HSE12s predicts that LaPdZn in Pnma has a cell volume per atom of 22.1 Å³/atom.

PBEsol+D3 predicts that Zn4SeSPo2 in I-4 (+3% uniaxial strain along [110]) has a strain energy Es of 3.739 meV atom⁻¹ and a σ_uniaxial (tensile > 0) of 1.575 GPa.